r2SCAN+rVV10 and r2SCAN gives KAs₄O₆Cl (P6/mmm, no. 191) a strongest infrared line wavenumber of 585 cm-1, an intensity of the strongest IR band of 5578 km/mol, a total integrated IR intensity of 7587 km/mol and a maximum polar-mode LO frequency ωLO of 730 cm-1.